Simulation summary

Compound & Space group & Method & Constant-pressure heat capacity C_p at 300 K computed with the r2SCAN functional [J/(mol K)] & observed \\
\hline
orthorhombic PdS2 & Pbca & r²SCAN+rVV10, quasi-harmonic to first order, at constant pressure & 65.7 & heat capacity = 65.9 J/(mol K) (298.15 K) \\
calcite-type aluminum orthoborate (AlBO3) & - & r²SCAN, quasi-harmonic to first order, at constant pressure & 70.0 & - \\
Cu6P2S & I4/mmm & r²SCAN, quasi-harmonic to first order, at constant pressure, with the electrons' part, if any & 223.2 & - \\
LiTaMoO6 & P-42_1m, no. 113 & r²SCAN, quasi-harmonic to first order, at constant pressure, with the electrons' part, if any & 167.4 & - \\
SrZnO2 & Pnma & r²SCAN, quasi-harmonic to first order, at constant pressure, with the electrons' part, if any & 86.4 & - \\
ThPaC2 & R-3m, no. 166 & r²SCAN, quasi-harmonic to first order, at constant pressure, with the electrons' part, if any & 92.8 & - \\
Li2EuBe2Ge2 & R-3m, no. 166 & r²SCAN+rVV10, quasi-harmonic to first order, at constant pressure, with the electrons' part, if any & 152.6 & - \\
HoPdPb & P-62m, no. 189 & r²SCAN, quasi-harmonic to first order, at constant pressure, with the electrons' part, if any & 76.2 & - \\
wurtzite boron phosphide (BP) & P6_3mc, no. 186 & r²SCAN, quasi-harmonic to first order, at constant pressure & 29.4 & BP (cubic, F-43m): heat capacity = 29.6 J/(mol K) \\
LiScHf2N4 & I-4m2, no. 119 & r²SCAN, quasi-harmonic to first order, at constant pressure & 156.8 & - \\
ThPa2Hf2P5 & R-3m, no. 166 & r²SCAN, quasi-harmonic to first order, at constant pressure, with the electrons' part, if any & 234 & - \\
DyGa3 & Pm-3m, no. 221 & r²SCAN, quasi-harmonic to first order, at constant pressure, with the electrons' part, if any & 100.8 & - \\